First-principles data

Q: What does r²SCAN give for NaNbTeS (No. 160)?
A: The magnetic moment is 0.00 μB/formula unit.

Task: estimate the rev-vdW-DF2+SOC result for americium(III) oxybromide (No. 129).
Answer: magnetic moment 5.63 μB/formula unit